{"compound": "CNZr2", "space_group": "R-3m, no. 166", "method": "MACE-MPA-0 (machine-learned potential)", "cell volume V (hexagonal axes, Z = 6) [Å³]": 304.9}
{"compound": "B4PtV3", "space_group": "Pmmm, no. 47", "method": "r2SCAN", "cell volume V [Å³]": 75.29, "number of formula units Z": 1, "volume per atom [Å³]": 9.412}